Simulation summary

compound; method; interfacial separation [Å]
rock salt-type LiF(110) covered by Nb(110); r2SCAN+rVV10; 2.44